Simulation summary

Formula; Space group; Functional; Result
Cd2SSe; Cm; PBE; "conventional cell volume 222.8 Å³; number of formula units Z 2"
Na6FeBr6Cl2; Fm-3m; r²SCAN+U+rVV10; "conventional cell volume 1524 Å³; number of formula units Z 4; volume per atom 25.40 Å³"
lead tetraborate; Pmn2_1; r²SCAN; "cell volume 205.7 Å³; number of formula units Z 2; volume per atom 8.570 Å³"
KNa8V3O3S9; Cc; PBEsol; "conventional cell volume (Z = 4) 2066 Å³; volume per atom 21.52 Å³"
Ag5Ge; Amm2; PET-OMat-S (machine-learned potential); "unit cell volume 213.2 Å³; number of atoms in the cell 12"
NiPtO2; R-3m; r²SCAN; "cell volume (hexagonal axes, 12 atoms) 127.7 Å³; volume per atom 10.64 Å³"
ZnIn2GeN4; I-42m; r²SCAN; "unit cell volume (16 atoms) 214.6 Å³; volume per atom 13.41 Å³"
BaMgIn3; I-4m2; PET-OMAD-S (machine-learned potential); "volume of the conventional unit cell (10 atoms) 285.5 Å³; volume per atom 28.55 Å³"
NbSiC2; P3m1; PBE; "cell volume 148.6 Å³; number of atoms in the cell 12; volume per atom 12.39 Å³"
AlInBPAs2; C2221; MACE-MPA-0+D3(BJ) (machine-learned potential); "unit-cell volume 493.8 Å³; number of atoms in the cell 24"
Ni2SbTe; P-3m1; r²SCAN; "cell volume 606.7 Å³; number of atoms in the cell 32; volume per atom 18.96 Å³"
AuAlTe2; P3m1; optB88-vdW; cell volume V (Z = 1) 130.8 Å³
MgZr3; Cmcm; PET-MAD-S 1.6 (machine-learned potential); unit cell volume (16 atoms) 367.0 Å³
Cr3Si-type Nb3Pt; -; r²SCAN; "unit-cell volume 138.3 Å³; number of atoms in the cell 8"
YTiO3; Pm-3m; PBE+U; volume of the unit cell (5 atoms) 59.19 Å³
InTe3; Cmcm; r²SCAN+rVV10; "cell volume 491.4 Å³; number of formula units Z 4"